Computed values

[r2SCAN+rVV10] amorphous Si86Ge14 oxide (remark: a learned potential made the glass; this method failed its lab check; its conductivities tend to be low): Allen-Feldman thermal conductivity at 300 K = 0.858 W/(m K), thermal diffusivity at 300 K = 0.504 mm²/s
[evGW@r2SCAN] nitronium nitrate (dinitrogen pentoxide): calculated band gap = 7.26 eV
[r2SCAN meta-GGA] Ba2Pd4AuIn3 (P-4m2): mean Bader charge (Ba) = 1.32 e, mean Bader charge (Pd) = -0.74 e, mean Bader charge (Au) = -0.60 e, mean Bader charge (In) = 0.31 e
[EAM (force field)] Pt₅Ag₄ (I4/mmm): volume = 15.3 Å³ per atom
[revM06] bismuth selenide (Bi₂Se₃) (P31c), -1% equibiaxial strain in (10-10): calculated smallest direct gap = 2.460 eV [experimental value: unstrained Bi2Se3 (R-3m): band gap 0.3 eV (298 K)]
[r2SCAN shifted to the HSE06 gap] neodymium oxide (Nd₂O₃) (Ia-3): onset of direct absorption at 10 per μm = 5.82 eV, direct absorption at 589 nm = 0.00 per μm, efficiency of an ideal solar cell 0.5 μm thick by direct absorption = 0.0 %
[r2SCAN with HSE06 band edges] CuFe on amorphous HfO2 (remark: a learned potential made the glass; doubtful): hole barrier = 3.839 eV
[WC] ScPt₆Zn (P4/mmm) (remark: doubtful: it includes the strain energy of another functional's geometry): formation energy = -0.75 eV per atom
[r2SCAN meta-GGA] scandium dodecaboride (ScB₁₂) (Fm-3m): field gradient Vzz (Sc) = 0.00 ×10²¹ V/m², field gradient Vzz (B) = 1.28 ×10²¹ V/m², field gradient's asymmetry (B) = 0.89, quadrupole coupling size (B) = 1.26 MHz, highest NQR line (B) = 0.709 MHz
[DFT (PBEsol)] ScAl5N6 (P31m) (remark: without LO-TO splitting): highest zone-center phonon frequency = 747 cm⁻¹
[HSE06 hybrid DFT] BaNiGe (P2₁3): calculated band gap = 0.00 eV
[DFT (PBEsol)] TiMoMnRu₃Ga₂ (Cmme): shear modulus = 104 GPa, Young's modulus = 272 GPa